First-principles data

Ge2ZrSnO6 in R3m; DFT-LDA; cell volume V (hexagonal axes, Z = 3) 404.9 Å³
MoW2Al6 in C222; OFR2; cell volume V (Z = 2) 271.1 Å³
Mn5Fe2S8 in Aea2; r2SCAN meta-GGA; cell volume V 1280 Å³; number of atoms in the cell 60
AuCoO2 in R-3m; HISS; cell volume V (hexagonal axes, Z = 3) 129.7 Å³
GeAs in P63/mmc; optB86b-vdW; cell volume V (8 atoms) 188.0 Å³
TaMnAl2 in P4/mmm; DFT (PBEsol); cell volume V 57.75 Å³; number of atoms in the cell 4; volume per atom 14.44 Å³
RbTaSCl4 in C2; r2SCAN+D3(BJ); cell volume V 384.2 Å³; number of formula units Z 2
ordered W0.5Mo0.5 in P2/m; EAM (force field); cell volume V (6 atoms) 94.79 Å³
GeSb2Te4 in I-4m2; DFT (PBE); cell volume V (14 atoms) 453.6 Å³
Cs2K3Zn5As5 in Amm2; r2SCAN+rVV10; cell volume V (30 atoms) 834.0 Å³; volume per atom 27.80 Å³
SmBe2Si2 in I4/mmm; r2SCAN meta-GGA; cell volume V (Z = 2) 152.1 Å³
ordered Hf0.4Zr0.6N in C2/m; DFT (PBEsol); cell volume V (20 atoms) 232.4 Å³
vysotskite (PdS) in P42/m; r2SCAN meta-GGA; cell volume V (Z = 8) 278.1 Å³; volume per atom 17.38 Å³
MgCd5S6 in P31m; DFT (PBEsol); cell volume V 292.9 Å³; number of atoms in the cell 12
Ag2Cu7Al3 in Imm2; DFT (PBEsol); cell volume V (Z = 2) 310.4 Å³
NpH4I5 in P1; r2SCAN+rVV10; cell volume V (Z = 2) 618.0 Å³; volume per atom 30.90 Å³
TaCo3 in I4/mmm; PET-OMat-S (machine-learned potential); cell volume V (Z = 2) 97.73 Å³; volume per atom 12.22 Å³
CsRb3Cd2Sn2Te8 in P222; HSE06 hybrid DFT; cell volume V (16 atoms) 617.6 Å³
Ca2Fe2O5 in Pbam; r2SCAN+U; cell volume V 214.4 Å³; number of formula units Z 2
YRe2SiC in Cmcm; PW91; cell volume V 315.9 Å³; number of atoms in the cell 20; volume per atom 15.80 Å³
Ga2GeSiO7 in Cm; MACE-MPA-0 (machine-learned potential); cell volume V (Z = 2) 250.2 Å³
NiSe2 in P-3m1; rVV10; cell volume V (Z = 1) 57.06 Å³
C14 HfAl2 in P63/mmc; r2SCAN meta-GGA; cell volume V (Z = 4) 205.2 Å³; volume per atom 17.10 Å³
Cs3RbNa2As2 in P3m1; PET-OMAD-S (machine-learned potential); cell volume V 301.8 Å³; number of formula units Z 1